Computed values

crystal  space group  case  functional  result
Be2SeS  I-42d  F on Se's site, in the growth that favours it most  r2SCAN with HSE06 band edges  defect formation energy of the +1 charge state for E_F at the valence band edge -0.11 eV; defect formation energy of the -1 charge state for E_F at the valence band edge 6.21 eV
Zn3V2TeO10  No. 14  -  HSE06  ion-clamped dielectric constant 3.76; refractive index (RI) 1.94; linear birefringence 0.143; normal-incidence reflectance below the band gap 0.102; electronic dipole polarizability 24.8 Å³ per formula unit
NaLaCoWO6  P21  -  r2SCAN+U and HSE06  band center of the strongest IR absorption 341 1/cm; integrated IR intensity (strongest peak) 1006 km/mol; total intensity of the IR-active modes 9862 km/mol; highest longitudinal-optic (LO) polar mode frequency 896 1/cm
Ba4BiPBr2  P2/m  -  r2SCAN+rVV10  E(VB) − E(VB−1) 0.27 eV